Computed values

formula  symmetry  theory  result
Ti6Sn4W3MoO32  P1  r2SCAN+rVV10  cell volume 518.0 Å³; number of atoms in the cell 46
SrNi3B  Imma, #74  r2SCAN+rVV10  cell volume 289.4 Å³; number of atoms in the cell 20; volume per atom 14.47 Å³